DFT results

Formula & Symmetry & Theory & abs. cross section per particle volume (small sphere in water, 400–700 nm) [μm²/μm³] & abs. cross section per particle volume (small sphere in water, 700–1350 nm) [μm²/μm³] \\
\hline
orthorhombic La2RuB10 & Pbam, no. 55 & DFT-r2SCAN & 11 & 4.8 \\
tetragonal La2ScRh4Ga3 & P-4m2, no. 115 & DFT-r2SCAN & 14 & 5.3 \\
monoclinic Sc2Pt2GeSi3 & Cm, no. 8 & DFT-r2SCAN & 12 & 4.0 \\
monoclinic Y6PdSe2S3 & C2/m, no. 12 & DFT-r2SCAN & 36 & 8.0 \\
monoclinic Sc2Nb3Si4 & P2_1/c, no. 14 & DFT-r2SCAN & 13 & 4.8 \\
monoclinic La4SnSbSe2 & P2/m, no. 10 & r2SCAN+rVV10 & 14 & 7.4 \\
Y3Ni6Ga2 & Im-3m & DFT-r2SCAN & 19 & 4.2 \\
trigonal V3W2Cr4 & P-3m1, no. 164 & DFT-r2SCAN & 9.2 & 3.9 \\
hexagonal Zr5RuSb3 & P6_3/mcm, no. 193 & DFT-r2SCAN & 12 & 4.9 \\
NbPdCu4 & F-43m & DFT-r2SCAN & 11 & 4.2 \\
monoclinic BaSr2Au2 & P2_1/m, no. 11 & DFT-r2SCAN & 45 & 6.9 \\
monoclinic PaRuGa2 & P2_1/m, no. 11 & DFT-r2SCAN & 10 & 3.9 \\
hexagonal TiIrGa & P-62m, no. 189 & DFT-r2SCAN & 9.4 & 1.9 \\
tetragonal SrZn12 & I4/mmm, no. 139 & DFT-r2SCAN & 7.8 & 2.7 \\
La2Pt2Zn3 & C2/m & DFT-r2SCAN & 19 & 5.3 \\
TiNb3C4 & Cmmm & DFT-r2SCAN & 14 & 9.6 \\
orthorhombic La6Ni2Al & Immm, no. 71 & DFT-r2SCAN & 17 & 4.4 \\
orthorhombic PdZn2 & Cmcm, no. 63 & DFT-r2SCAN & 26 & 3.1 \\
cubic CrIr3 & Pm-3m, no. 221 & DFT-r2SCAN & 7.0 & 3.7 \\
Hf4GeC3 & P63/mmc & DFT-r2SCAN & 16 & 5.5 \\
rhombohedral LaNiPdGa & R3m, no. 160 & DFT-r2SCAN & 20 & 6.1 \\
hexagonal Sc6FeAs2 & P-62m, no. 189 & DFT-r2SCAN & 17 & 6.3 \\
MgAg4Au & C2/m & DFT-r2SCAN & 33 & 0.93 \\
orthorhombic Sc2HfRh3 & Cmmm, no. 65 & DFT-r2SCAN & 19 & 8.0 \\
tetragonal Cu2FeGa & P4/mmm, no. 123 & DFT-r2SCAN & 13 & 3.4 \\
tetragonal Ca2MgCu3Ga4 & P-4m2, no. 115 & DFT-r2SCAN & 28 & 3.6 \\
trigonal LaYCu2Ge2 & P-3m1, no. 164 & DFT-r2SCAN & 18 & 4.3 \\
Pd3Zn2Al2 & R-3m & DFT-r2SCAN & 32 & 3.4 \\
Ba8Pt3Cu & R-3m & r2SCAN+rVV10 & 37 & 10 \\
orthorhombic Sc5W2C7 & Cmmm, no. 65 & DFT-r2SCAN & 12 & 6.1 \\
orthorhombic Pd8InBi2 & Immm, no. 71 & DFT-r2SCAN & 20 & 4.4 \\
hexagonal Ti2RuAl3 & P6_3/mmc, no. 194 & DFT-r2SCAN & 16 & 3.8 \\